Calculated properties

Within r²SCAN, monoclinic MnFeO3 [C2/m] is found to have a cell volume V of 221.6 Å³ and a number of atoms in the cell of 20.